Calculated properties

Crystal & Symmetry & Case & Functional & Result \\
\hline
tetragonal RhCu5 & #123 & on the lattice of AuCu5 & HSE06 & density of states N(E) averaged over approximately E_F ± 0.2 eV 0.460 states/eV per atom \\
L12 PtNi3 & - & +1% biaxial strain in the (110) plane & MGGAC & density of states N(E) averaged over approximately E_F ± 0.2 eV 1.150 states/eV per atom; average electron speed at the Fermi level 2.903 10⁵ m/s; DOS spin polarization near E_F -73.25 %; largest on-site spin moment 0.892 μ_B \\